Simulation summary

Co2 Ge4 Ni2 Ti1 Zr3 (Pm) by HISS → volume of the unit cell (12 atoms) 176.7 Å³, volume per atom 14.72 Å³